Simulation summary

PBE gives In2CaAs2 (R-3m, no. 166) a total spin moment per formula unit of 0.00 μB.
r2SCAN gives CuCo4Y (P-6m2, no. 187) a total magnetization of 5.87 μB per formula unit.
r²SCAN+rVV10 gives MgSb2O4 (P42/mbc, no. 135) a magnetic moment per formula unit of 0.00 μB.
HSE06 gives zabuyelite (Li2CO3) (C2/c) a total spin moment of 0.00 μB per formula unit.